Simulation summary

When Sr2PtRuO6 [C2/m] (calculated at 300 K) is calculated with DFT-r2SCAN, the 50% quantile of the κ_L-weighted phonon frequency distribution is 53 cm-1 and the 90% quantile of the κ_L-weighted phonon frequency distribution is 137 cm-1.